Computed values

Crystal; Space group; Functional; Result
NaLiZnO2; P3m1, #156; WC; calculated bandgap 1.61 eV
V36Rh17PdC18; P-6m2, #187; r2SCAN; E_f -0.54 eV per atom